Calculated properties

We ran HSE06 hybrid DFT on BaCaPd4Zn4 in Cmmm, orthorhombic and found that its average DOS within approximately ±0.4 eV of the Fermi level is 0.290 states/eV per atom and its enthalpy of mixing ΔH_mix from the I4/mmm end members CaPd2Zn2 and BaPd2Zn2 is 13.62 meV/atom. We ran r2SCAN+SOC on TaNb3As2P2 in C2 and found that its average DOS within approximately ±0.4 eV of the Fermi level is 0.224 states/eV per atom. We ran HSE06 hybrid DFT on TaTi3V6W2 in R-3m, rhombohedral (R-3m order with 12% unlike pairs) and found that its average DOS within approximately ±0.4 eV of the Fermi level is 1.266 states/eV per atom. We ran TPSS on Sc6SiGeC2 in Fm-3m, cubic and found that its average DOS within approximately ±0.4 eV of the Fermi level is 0.443 states/eV per atom and its enthalpy of mixing ΔH_mix from the Pm-3m end members Sc3SiC and Sc3GeC is 0.087 meV/atom. We ran PBEsol+D3(BJ) on InSbTe3 in Cm and found that its average DOS within approximately ±0.4 eV of the Fermi level is 0.226 states/eV per atom. We ran HSE06 hybrid DFT on InSn2Se4 in I-42d, tetragonal and found that its average DOS within approximately ±0.4 eV of the Fermi level is 0.236 states/eV per atom. We ran HSEsol on C substituting for N in LaNiSiN in P4/nmm (1 in 8) and found that its average DOS within approximately ±0.4 eV of the Fermi level is 0.337 states/eV per atom. We ran HSE06 hybrid DFT on ZrAu in P4/mmm, tetragonal and found that its average DOS within approximately ±0.4 eV of the Fermi level is 0.874 states/eV per atom. We ran HSE06 hybrid DFT on the point defect Mo_{V} in VIr3 in Pm-3m, cubic (1 in 8) and found that its average DOS within approximately ±0.4 eV of the Fermi level is 0.376 states/eV per atom. We ran HSE06 hybrid DFT on Ta2SiGe3 in Amm2, orthorhombic and found that its average DOS within approximately ±0.4 eV of the Fermi level is 0.226 states/eV per atom. We ran r2SCAN meta-GGA on Cr substituting for Mn in HfMnPd6 in P63/mmc (16.7% Cr) and found that its average DOS within approximately ±0.4 eV of the Fermi level is 0.665 states/eV per atom, its spin polarization around the Fermi energy is 5.71 %, its total magnetization of the cell is 23.05 μ_B and its maximum spin magnetic moment on a single atom is 4.111 μ_B. When Mn6Co2Al7Ge in Amm2 (close pair) is calculated with GGA-PBEsol, the average DOS within approximately ±0.4 eV of the Fermi level is 0.557 states/eV per atom, the spin polarization around the Fermi energy is -33.97 %, the total magnetization of the cell is 25.98 μ_B, the maximum spin magnetic moment on a single atom is 2.262 μ_B and the defect–defect interaction energy (negative if attractive) is 0.254 eV. When Al6N2P2SbAs in P1 is calculated with r2SCAN meta-GGA, the average DOS within approximately ±0.4 eV of the Fermi level is 0.048 states/eV per atom, the max. Γ phonon freq. (computed cell) is 672.8 1/cm and the enthalpy of mixing ΔH_mix from the Cm end members Al3NPSb and Al3NPAs is 10.60 meV/atom. We ran TM on MnFe3Co4Ni8 in Pmm2, orthorhombic and found that its average DOS within approximately ±0.4 eV of the Fermi level is 0.757 states/eV per atom, its spin polarization around the Fermi energy is -31.01 % and its maximum spin magnetic moment on a single atom is 3.241 μ_B. We ran r2SCAN meta-GGA on Mg3La4Ag in P4/mmm, tetragonal and found that its average DOS within approximately ±0.4 eV of the Fermi level is 0.987 states/eV per atom. We ran HSE06 hybrid DFT on the point defect Au_{Pt} (q = 0) in Ca2PtAu in Fm-3m, cubic (32-atom cell) and found that its average DOS within approximately ±0.4 eV of the Fermi level is 0.404 states/eV per atom. We ran rVV10 on the point defect Bi_{Se} in 1T-VSe2 (1 in 18) and found that its average DOS within approximately ±0.4 eV of the Fermi level is 0.699 states/eV per atom, its spin polarization around the Fermi energy is 5.93 %, its total magnetization of the cell is 5.038 μ_B and its maximum spin magnetic moment on a single atom is 1.128 μ_B. We ran r2SCAN meta-GGA on Zr6MnAu in Pmmm, orthorhombic and found that its average DOS within approximately ±0.4 eV of the Fermi level is 0.949 states/eV per atom and its relative energy E_rel (reference: I4/mmm ordering) is -42.55 meV/atom. When Mn2Ge in P63/mmc, hexagonal (spins alternating (11-20) planes) is calculated with DFT-LDA, the average DOS within approximately ±0.4 eV of the Fermi level is 0.908 states/eV per atom and the maximum spin magnetic moment on a single atom is 2.670 μ_B. When a neutral Ge-on-Fe antisite in Mg2FeRh4Ge in P4/mmm (32-atom cell) is calculated with GGA-PBEsol, the average DOS within approximately ±0.4 eV of the Fermi level is 0.371 states/eV per atom, the spin polarization around the Fermi energy is -32.73 %, the total magnetization of the cell is 13.68 μ_B and the maximum spin magnetic moment on a single atom is 3.338 μ_B. We ran HSE06 hybrid DFT on Ag2CuAl in P4/mmm and found that its average DOS within approximately ±0.4 eV of the Fermi level is 0.255 states/eV per atom and its max. Γ phonon freq. (computed cell) is 250.0 1/cm. We ran HSE06 hybrid DFT on the point defect Ga_{Ge} in BaSrPtGe in R3m, rhombohedral (1 in 7) and found that its average DOS within approximately ±0.4 eV of the Fermi level is 0.594 states/eV per atom. We ran mBEEF on MoNi2Si2 in P4/mbm, tetragonal and found that its average DOS within approximately ±0.4 eV of the Fermi level is 0.203 states/eV per atom. When Sc3TiN2 in P63/mmc, hexagonal (at 6 GPa) is calculated with PBEsol+SOC, the average DOS within approximately ±0.4 eV of the Fermi level is 0.719 states/eV per atom. We ran GGA-PBEsol on the point defect Vac_{Ge} (q = 0) in Nb4B2SnGe in P-6m2, hexagonal (32-atom cell) and found that its average DOS within approximately ±0.4 eV of the Fermi level is 0.495 states/eV per atom. When Ti2Ta2NbRu5 in P4/mmm, tetragonal is calculated with HSE06 hybrid DFT, the average DOS within approximately ±0.4 eV of the Fermi level is 0.315 states/eV per atom. When ZrSnS2Se2 in Cm, monoclinic is calculated with vdW-DF2, the average DOS within approximately ±0.4 eV of the Fermi level is 0.243 states/eV per atom. When WTiMo2S8 in Imm2, orthorhombic is calculated with r2SCAN meta-GGA, the average DOS within approximately ±0.4 eV of the Fermi level is 0.251 states/eV per atom. When ThRuSi3 in I4mm is calculated with HSE06 hybrid DFT, the average DOS within approximately ±0.4 eV of the Fermi level is 0.281 states/eV per atom. When Ni2CoAuSe8 in C2/m, monoclinic is calculated with optPBE-vdW, the average DOS within approximately ±0.4 eV of the Fermi level is 0.491 states/eV per atom. When the point defect Si_{i} (q = 0) in Pt2PdSi4 in R-3m, rhombohedral (28-atom cell) is calculated with HSE06 hybrid DFT, the average DOS within approximately ±0.4 eV of the Fermi level is 0.236 states/eV per atom. We ran MS-B86bl on the point defect Ni_{Co} in Fe9Co2Pt in P4/mmm, tetragonal (1 in 4) and found that its average DOS within approximately ±0.4 eV of the Fermi level is 0.592 states/eV per atom, its spin polarization around the Fermi energy is -33.16 %, its total magnetization of the cell is 55.46 μ_B and its maximum spin magnetic moment on a single atom is 2.830 μ_B.